Calculated properties

At the Boltzmann transport at a constant relaxation time (r2SCAN's bands fitted to HSE06's, with spin-orbit coupling) level, ScInSe2 [R-3m, No. 166] (temperature: 600, bands: hse06) shows a Seebeck coefficient without doping at 600 K of 212 μV/K.